Computed values

When Sn in I4/mmm is calculated with r²SCAN+rVV10, harmonic, the min ω_opt(Γ) (r2SCAN, < 0 if imaginary) is 132 cm⁻¹, the highest zone-centre mode frequency from r²SCAN, neglecting LO–TO splitting is 164 cm⁻¹, the r2SCAN frequency of the softest cell-doubling mode (imaginary shown as negative) is 27 cm⁻¹, the frequency of the most unstable phonon mode from r2SCAN (negative, or 0 if all modes are stable) is 0 cm⁻¹, the max. phonon freq. (r2SCAN) is 165 cm⁻¹ and the average phonon frequency (r2SCAN) is 95 cm⁻¹. Measurements on Sn (β-Sn, I41/amd) find a highest zone-centre phonon of 126.6 cm⁻¹ (Γ5 mode, zero-pressure value of fit to pressure data, Raman spectroscopy).